According to r2SCAN, W–C glass (70 at.% W and 30 at.% C) (remark: a learned potential made the glass) has a states at Fermi level of 0.46 per eV per atom and a bare Sommerfeld coefficient of 1.3 ×10⁻⁴ k_B/K per atom.

At the r²SCAN+U level, Eu2ScMoO6 (P21/c, no. 14) shows a states at Fermi level of 0.96 per eV per atom, an unenhanced Sommerfeld coefficient of 22.6 mJ/(mol K²) and a density of 7.04 g/cm³.

According to r2SCAN, Cu0.71Zr0.29 glass (remark: a learned potential made the glass) has a states at Fermi level of 0.62 per eV per atom and a bare Sommerfeld coefficient of 1.8 ×10⁻⁴ k_B/K per atom.

At the r2SCAN level, Ti0.58Ca0.24La0.12W0.06 glass (remark: a learned potential made the glass; the alloy has partly unmixed) shows a states at Fermi level of 1.2 per eV per atom and a bare Sommerfeld coefficient of 3.4 ×10⁻⁴ k_B/K per atom.

At the r2SCAN level, SmCo4B (P6/mmm, no. 191) shows a states at Fermi level of 0.53 per eV per atom, an unenhanced Sommerfeld coefficient of 7.50 mJ/(mol K²), a density of 8.76 g/cm³ and a net moment without 4f moments of 4.4 μB per formula unit.

According to r2SCAN, amorphous Cu64P23Ti13 (remark: a learned potential made the glass; the alloy has partly unmixed) has a states at Fermi level of 0.35 per eV per atom and a bare Sommerfeld coefficient of 1.00 ×10⁻⁴ k_B/K per atom.

According to r2SCAN, Zr–Ti glass (80 at.% Zr and 20 at.% Ti) (remark: a learned potential made the glass) has a states at Fermi level of 1.2 per eV per atom and a bare Sommerfeld coefficient of 3.5 ×10⁻⁴ k_B/K per atom.

At the r²SCAN+U level, BaSrCu3CmO7 (Pmm2) shows a states at Fermi level of 0.20 per eV per atom, an unenhanced Sommerfeld coefficient of 0.58 ×10⁻⁴ k_B/K per atom, a density of 7.49 g/cm³, a net moment of 0.00 μB per formula unit and a formation energy with spin-orbit coupling of -2.037 eV/atom.